DFT results

PdCaF6 in R-3 by PET-OMAD-S (machine-learned potential) -> cell volume V (hexagonal axes) 354.4 Å³, number of atoms in the cell 24
PdNi3GeSi3 in Pm by SevenNet-l3i5 (machine-learned potential) -> volume of the unit cell (Z = 1) 106.2 Å³